[PET-MAD-S 1.6 (machine-learned potential)] K4H3Br in Pmmm: cell volume = 217.1 Å³, number of formula units Z = 1, volume per atom = 27.14 Å³
[r2SCAN] Cu7Al in P-6m2: cell volume = 94.25 Å³, number of formula units Z = 1, volume per atom = 11.78 Å³
[r2SCAN] WBiLiO6 in Imma: cell volume (36 atoms) = 570.1 Å³, volume per atom = 15.84 Å³
[r2SCAN+rVV10] Mo3NaSe3 in P63/m: cell volume (Z = 2) = 289.8 Å³, volume per atom = 20.70 Å³
[AM05] GeTaCSn in Pmm2: cell volume = 77.09 Å³, number of formula units Z = 1
[HSE03] Hf5MnRh4 in P4/mmm: cell volume = 169.4 Å³, number of formula units Z = 1
[SevenNet-0 (machine-learned potential)] Ni2AuSi in Fm-3m: cell volume = 204.3 Å³, number of formula units Z = 4
[r2SCAN] Ti5CO2N2 in R-3m: cell volume (hexagonal axes, 30 atoms) = 292.8 Å³
[PET-MAD-S 1.6+D3(BJ) (machine-learned potential)] Cd3Zn2S2Te3 in R3m: cell volume (hexagonal axes) = 837.7 Å³, number of formula units Z = 3
[PBEsol] tetragonal Zn3P2: cell volume = 712.7 Å³, number of atoms in the cell = 40
[PET-OMat-S (machine-learned potential)] RuCo2NiSi8 in P2/m: cell volume = 163.4 Å³, number of atoms in the cell = 12, volume per atom = 13.61 Å³
[r2SCAN+rVV10] Ti3Fe3Ir3InGa2 in Imm2: cell volume = 326.5 Å³, number of atoms in the cell = 24
[r2SCAN] ScO2 in C2/m: cell volume = 126.5 Å³, number of formula units Z = 4, volume per atom = 10.54 Å³
[r2SCAN] RbMgPO4 in Pnma: cell volume = 461.2 Å³, number of atoms in the cell = 28
[PW91] ZrSiO4 in I-4m2: cell volume = 286.7 Å³, number of formula units Z = 2
[r2SCAN] Ga4Co3Fe in P4/mmm: cell volume = 95.60 Å³, number of atoms in the cell = 8, volume per atom = 11.95 Å³
[PBEsol] ZrAu3NaTe4 in P-42m: cell volume (Z = 1) = 267.0 Å³
[PET-MAD-S 1.6+D3(BJ) (machine-learned potential)] CaF2 in P42/mnm: cell volume (6 atoms) = 94.62 Å³, volume per atom = 15.77 Å³
[PET-OMat-S (machine-learned potential)] Sn2InAg in P4/mmm: cell volume (Z = 1) = 99.65 Å³
[r2SCAN] epsilon-SnAg3 in Pmmn: cell volume = 150.6 Å³, number of atoms in the cell = 8, volume per atom = 18.83 Å³
[r2SCAN] Pt4Zr3Th in Cm: cell volume = 327.4 Å³, number of formula units Z = 2
[PBE] CoVSb in F-43m: cell volume (12 atoms) = 197.5 Å³
[MACE-MPA-0 (machine-learned potential)] Pb2LiO6I in Fm-3m: cell volume = 531.3 Å³, number of formula units Z = 4
[r2SCAN] Pb3SnGe4 in P-43m: cell volume = 250.4 Å³, number of formula units Z = 1